Simulation summary

Within r2SCAN+U, Mn2AsO6 in P321 is found to have an energy of formation of -1.72 eV/atom.